DFT results

monoclinic Ba3 Pt1 S4 Se2 Zr1 (space group Cc), K-for-Ba substitution by the study of a defect (r2SCAN, along one configuration coordinate) → width of the acceptor-related luminescence band at room temperature 0.37 eV, defect Huang-Rhys factor S 15.2
GdNbO4 (space group C2/c) by DFT-r2SCAN → average vibrational frequency of the gadolinium atoms 135 1/cm, average vibrational frequency of the niobium atoms 264 1/cm, average vibrational frequency of the oxygen atoms 433 1/cm
trigonal MgI<sub>2</sub>(01-11)/cotunnite-type BaH<sub>2</sub>(100) interface by r2SCAN+rVV10 → separation work 0.846 J m-2, closest atomic contact across the interface 1.85 angstrom, interface dipole Δ 0.496 eV
rhombohedral ordered Sr<sub>0.25</sub>Ca<sub>0.75</sub>Al<sub>2</sub> (space group R3m) by DFT-r2SCAN → unscreened intraband plasma energy 5.66 eV, minimum Drude plasma frequency over polarization directions 5.60 eV, lowest plasmon excitation energy 13.00 eV, Q<sub>LSP</sub> (−ε′/ε″) at 633 nm 0.44, solar absorptance at zero transmittance 34 %, luminous transmittance of a 10 nm thick film 29 %
In2O3(100)/Rb2PtCl6(100) by r2SCAN+rVV10 with HSE06 band edges → VBM of In<sub>2</sub>O<sub>3</sub> relative to Rb<sub>2</sub>PtCl<sub>6</sub> -0.10 eV, CBM of In<sub>2</sub>O<sub>3</sub> relative to Rb<sub>2</sub>PtCl<sub>6</sub> -0.51 eV
monoclinic Ca2 P2 S6 (space group P2<sub>1</sub>/c), at 300 K by DFT-r2SCAN → median MFP of heat-carrying phonons 15 nm, κ-weighted median phonon speed 2.7 km s⁻¹, median lifetime of heat-carrying phonons 5.3 ps
tetragonal Ca2 Ga1 Pt7 Si3 (space group I-4m2), Bi-for-Si substitution (5-fold site), 1 in 6 by DFT-r2SCAN → mean density of states in a window of roughly ±0.4 eV centred on E<sub>F</sub> 0.311 states/eV per atom
monoclinic Ba2 Na3 Pa1 S6 (space group C2/m) by r2SCAN+rVV10 → electron m* at 4° relative to the a axis 23 m₀, electron effective mass m<sub>e</sub>* along the b direction 39 m₀
CrNiPdPt (space group I-4m2) by DFT-r2SCAN → principal component of the electric field gradient at the chromium site 1.66 ×10²¹ V/m², asymmetry parameter of the electric field gradient at Cr 0.30, absolute value of eQV_zz/h at the chromium nucleus 6.01 MHz, highest nuclear quadrupole resonance frequency of chromium 3.05 MHz, asymmetry parameter of the electric field gradient at Ni 0.78
monoclinic B5 K1 O9 Sr1 (space group P2<sub>1</sub>/c) by r2SCAN shifted to the HSE06 gap → refractive index n along [010] at λ = 589 nm 1.55, refractive index at 35° from [001] at a wavelength of 589 nm 1.59, n(589 nm) at 38° from the a axis 1.59
triclinic ordered Ta<sub>1.5</sub>Nb<sub>0.5</sub>O<sub>3</sub> (space group P-1), +2.4% uniaxial strain along [100] by DFT-r2SCAN (remark: doubtful) → CBM effective mass 1.84 m₀
tetragonal As2 Nb1 Si2 Ti1 (space group P4mm) by PET-OMAD-S (machine-learned potential) → single-crystal elastic constant C44 86.59 GPa, Poisson's ratio from the Hill-averaged bulk and shear moduli 0.227, polycrystalline longitudinal sound velocity 6.505 km s⁻¹, transverse sound velocity v<sub>t</sub> of the polycrystalline aggregate 3.867 km s⁻¹, elastic-constant Debye temperature T<sub>D</sub> 510.1 K
rhombohedral Bi1 Ca2 Hf1 O6 (space group R3) by DFT-r2SCAN → vibrational contribution to the free energy at 50 K 54 meV/atom, vibrational contribution to the free energy at 100 K 52 meV/atom, vibrational contribution to the free energy at 200 K 41 meV/atom, vibrational contribution to the free energy at 298 K 22 meV/atom, vibrational contribution to the free energy at 600 K -75 meV/atom, vibrational contribution to the free energy at 1000 K -262 meV/atom
triclinic Bi1 Cl8 Ge2 Rb1 (space group P-1) by r2SCAN+rVV10 → energy above the convex hull 63 meV/atom, E<sub>coh</sub> per atom 3.08 eV/atom, D<sub>calc</sub> 3.30 g cm⁻³, energy of formation including the spin-orbit interaction -1.206 eV/atom
Zr3TiSb2P2 (space group P3m1) by DFT-r2SCAN → plasma energy 2.31 eV, root-mean-square Fermi velocity 3.79 ×10⁵ m/s, ρ<sub>0</sub> × λ 38.5 ×10⁻¹⁶ Ω m², minimum plasma energy ħω_p 1.99 eV, largest principal value of ω<sub>p</sub> 2.46 eV, resistivity × MFP along the best axis 33.6 ×10⁻¹⁶ Ω m²
Sr2CuO3 (space group Immm), +2% uniaxial strain along [001], other dimensions held by DFT-HSE06 → lowest zone-center optical phonon frequency (negative if imaginary) 111.8 1/cm